Ca6Ni2Sn (space group Immm) by DFT-r2SCAN => E_above_hull 67 meV per atom, cohesive energy 3.03 eV/atom, density of states at the Fermi level 0.46 per eV per atom, band-structure Sommerfeld coefficient γ_band 9.81 mJ/(mol K²), mass per unit volume 3.14 g/cm^3, ΔH_f (incl. SOC) -0.246 eV/atom
orthorhombic Rh₄Cu₂B₃ (space group Amm2, orthorhombic) by DFT-r2SCAN => E_above_hull 16 meV per atom, cohesive energy 5.64 eV/atom, density of states at the Fermi level 0.28 per eV per atom, band-structure Sommerfeld coefficient γ_band 5.85 mJ/(mol K²), mass per unit volume 9.61 g/cm^3
trigonal Ni₂Pt (space group P-3m1, trigonal) by PBEsol+DMFT => coefficient of the T-linear term in the electronic heat capacity 38.49 mJ/(mol K²)
NiRh5Al6 (space group Immm) by DFT-r2SCAN => E_above_hull 27 meV per atom, cohesive energy 5.51 eV/atom, density of states at the Fermi level 0.44 per eV per atom, band-structure Sommerfeld coefficient γ_band 12.4 mJ/(mol K²), mass per unit volume 7.81 g/cm^3
rhombohedral Hf₅CN₄ (space group R-3m, rhombohedral) by DFT-r2SCAN => E_above_hull 28 meV per atom, cohesive energy 7.61 eV/atom, density of states at the Fermi level 0.27 per eV per atom, band-structure Sommerfeld coefficient γ_band 6.4 mJ/(mol K²), mass per unit volume 13.54 g/cm^3, ΔH_f (incl. SOC) -1.745 eV/atom
triclinic Na₄Mn₃Sb₂O₁₀ (space group P-1, triclinic) by a learned potential, harmonic, at constant volume, without any electrons' part, on a structure that the potential relaxed and DFT didn't => harmonic phonon heat capacity at 298 K calculated with a machine-learned potential 376 J/(mol K)
Ga5As3Te3 (space group Pmm2) by a learned potential, harmonic, on a structure that the potential relaxed and DFT didn't => edge ratio ν_high/ν_low of the lowest-lying vibrational band gap predicted by an ML potential (1 for a gapless spectrum) 1, MLIP zero-point energy E_ZPE 29.5 meV per atom, MLIP vibrational entropy S_vib at 298 K 399 J/(mol K)
monoclinic Cu₃Se₂F₂ (space group P2₁/c, monoclinic) by DFT-r2SCAN => E_above_hull 115 meV per atom, cohesive energy 3.43 eV/atom, density of states at the Fermi level 0.14 per eV per atom, band-structure Sommerfeld coefficient γ_band 2.24 mJ/(mol K²), mass per unit volume 5.38 g/cm^3
tetragonal ordered Hf₀.₅Zr₂.₅Zn₂ (space group P4/mmm, tetragonal) by DFT-r2SCAN => E_above_hull 19 meV per atom, cohesive energy 4.31 eV/atom, density of states at the Fermi level 0.56 per eV per atom, band-structure Sommerfeld coefficient γ_band 6.60 mJ/(mol K²), mass per unit volume 7.70 g/cm^3, ΔH_f (incl. SOC) -0.245 eV/atom
Ba2NdCu3O6 (space group P4/mmm) by DFT-r2SCAN => E_above_hull 0.0 meV per atom, density of states at the Fermi level 0.12 per eV per atom, band-structure Sommerfeld coefficient γ_band 3.2 mJ/(mol K²), mass per unit volume 6.49 g/cm^3, M_tot (excl. 4f) 0.00 μB per formula unit
tetragonal YRh₄ZnIn₂ (space group P4/mmm, tetragonal) by DFT-r2SCAN => E_above_hull 0.0 meV per atom, cohesive energy 4.68 eV/atom, density of states at the Fermi level 0.17 per eV per atom, band-structure Sommerfeld coefficient γ_band 3.28 mJ/(mol K²), mass per unit volume 10.07 g/cm^3
antiperovskite Sc₃AlC (space group Pm-3m, cubic) by r2SCAN, quasi-harmonic to first order, at constant pressure, with the electrons' part, if any => constant-pressure heat capacity C_p at 300 K computed with the r2SCAN functional 108.0 J/(mol K)
tetragonal Rh₂MnSb by DFT-r2SCAN => E_above_hull 29 meV per atom, cohesive energy 4.66 eV/atom, density of states at the Fermi level 0.32 per eV per atom, band-structure Sommerfeld coefficient γ_band 3.04 mJ/(mol K²), mass per unit volume 10.38 g/cm^3, ΔH_f (incl. SOC) -0.492 eV/atom
VCo2Ni (space group R-3m) by r2SCAN, quasi-harmonic to first order, at constant pressure, with the electrons' part, if any => constant-pressure heat capacity C_p at 300 K computed with the r2SCAN functional 94.0 J/(mol K)
beta-BaB₄O₇ by DFT-r2SCAN => phonon contribution to the entropy (T = 50 K) 6 J/(mol K), phonon contribution to the entropy (T = 100 K) 25 J/(mol K), phonon contribution to the entropy (T = 200 K) 76 J/(mol K), phonon contribution to the entropy (T = 298 K) 127 J/(mol K), phonon contribution to the entropy (T = 600 K) 269 J/(mol K), phonon contribution to the entropy (T = 1000 K) 402 J/(mol K)
Fe5Ga4Si (space group P4/mmm), on the lattice of Fe5Al4Si by PBEsol+DMFT => coefficient of the T-linear term in the electronic heat capacity 53.96 mJ/(mol K²)
monoclinic Pd₈Ge₂Se (space group C2/m, monoclinic) by DFT-r2SCAN => E_above_hull 25 meV per atom, cohesive energy 4.29 eV/atom, density of states at the Fermi level 0.33 per eV per atom, band-structure Sommerfeld coefficient γ_band 8.5 mJ/(mol K²), mass per unit volume 10.5 g/cm^3
hexagonal Zr₆VGa₂ (space group P-62m, hexagonal) by PBEsol+DMFT => coefficient of the T-linear term in the electronic heat capacity 20.088 mJ/(mol K²)
In5Ge (space group Cmmm) by DFT-r2SCAN => cohesive energy 2.54 eV/atom, density of states at the Fermi level 0.44 per eV per atom, band-structure Sommerfeld coefficient γ_band 6.24 mJ/(mol K²), mass per unit volume 7.03 g/cm^3
tetragonal LuFe₂CoC (space group P4/mmm, tetragonal), constrained to the ScFe₂CoC lattice by PBEsol+DMFT (remark: doubtful: a control may not isolate what it is meant to, or may not be quite as described) => coefficient of the T-linear term in the electronic heat capacity 25.935 mJ/(mol K²)
tetragonal YCoGeH (space group P4/nmm, tetragonal) by DFT-r2SCAN => E_above_hull 0.0 meV per atom, cohesive energy 4.44 eV/atom, density of states at the Fermi level 0.34 per eV per atom, band-structure Sommerfeld coefficient γ_band 3.24 mJ/(mol K²), mass per unit volume 6.57 g/cm^3
cubic In₃₁AlN₃₂ (space group Pm-3m, cubic) by r2SCAN, harmonic => edge wavenumber ratio ν_high/ν_low for the first gap in the r2SCAN lattice vibration spectrum (1 in the absence of a gap) 1, zero-point energy E_ZP from r2SCAN phonons 52.8 meV per atom, vibrational contribution to the entropy at 298 K using the r²SCAN functional 1491 J/(mol K)
orthorhombic InOBr (space group Pmmn, orthorhombic) by r2SCAN+rVV10 => phonon contribution to the entropy (T = 50 K) 13.5 J/(mol K), phonon contribution to the entropy (T = 100 K) 34.5 J/(mol K), phonon contribution to the entropy (T = 200 K) 68.4 J/(mol K), phonon contribution to the entropy (T = 298 K) 93.0 J/(mol K), phonon contribution to the entropy (T = 600 K) 141.6 J/(mol K), phonon contribution to the entropy (T = 1000 K) 178.8 J/(mol K)
beta-Al2TiO5 (space group Cmcm) by r2SCAN, harmonic => edge wavenumber ratio ν_high/ν_low for the first gap in the r2SCAN lattice vibration spectrum (1 in the absence of a gap) 1, zero-point energy E_ZP from r2SCAN phonons 85.0 meV per atom, vibrational contribution to the entropy at 298 K using the r²SCAN functional 104.0 J/(mol K); vs observed: standard entropy = 109.6 J/(mol K) (rhomb, 298 K)
tetragonal Ca₂Ni₇InP₃ (space group I-4m2, tetragonal) by DFT-r2SCAN => E_above_hull 10 meV per atom, cohesive energy 4.45 eV/atom, density of states at the Fermi level 0.53 per eV per atom, band-structure Sommerfeld coefficient γ_band 16.4 mJ/(mol K²), mass per unit volume 6.28 g/cm^3
Ni₂In₃ with 4 of 8 Ni atoms replaced by Ag by DFT-r2SCAN => volume change vs. the unreacted elements -6.73 %, ΔH_f -0.1033 eV/atom, energy above the convex hull of competing phases 0.036 eV/atom
orthorhombic MgNi₅P₂ (space group Immm, orthorhombic) by PBEsol+DMFT => coefficient of the T-linear term in the electronic heat capacity 15.520 mJ/(mol K²)
rhombohedral Co₃NiSi₄ (space group R3, rhombohedral) by PBEsol+DMFT => coefficient of the T-linear term in the electronic heat capacity 9.112 mJ/(mol K²)
Zr2Cu4As5 (space group I4/mmm) by DFT-r2SCAN => E_above_hull 36 meV per atom, cohesive energy 4.24 eV/atom, density of states at the Fermi level 0.22 per eV per atom, band-structure Sommerfeld coefficient γ_band 5.7 mJ/(mol K²), mass per unit volume 7.46 g/cm^3
cubic TiPd₂In (space group Fm-3m, cubic) by DFT-r2SCAN => lowest Γ-point phonon frequency excluding acoustic modes (imaginary reported as negative) 89.31 cm-1, mean linear expansion coefficient α at 300 K 13.79 ppm/°C, average Grüneisen parameter at 300 K 2.651, C_p(300 K) 101.44 J/(mol K), entropy at 298.15 K 165.04 J/(mol K)
LaAu2In3 (space group C2/m) by DFT-r2SCAN => E_above_hull 31 meV per atom, cohesive energy 3.59 eV/atom, density of states at the Fermi level 0.31 per eV per atom, band-structure Sommerfeld coefficient γ_band 4.32 mJ/(mol K²), mass per unit volume 10.04 g/cm^3, ΔH_f (incl. SOC) -0.608 eV/atom
cubic ordered InSb₀.₂₅As₀.₇₅ (space group P-43m, cubic) by r2SCAN+rVV10, quasi-harmonic to first order, at constant pressure, with the electrons' part, if any => constant-pressure heat capacity C_p at 300 K computed with the r2SCAN functional 47.8 J/(mol K)